cesium palladium carbide (Cs2PdC2) in P-3m1, No. 164 / r²SCAN / volume of the unit cell (5 atoms): 147.4 Å³
SrAl2Si in Cmcm / r2SCAN+rVV10 / volume of the conventional unit cell: 355.8 Å³ / number of atoms in the cell: 16 / volume per atom: 22.24 Å³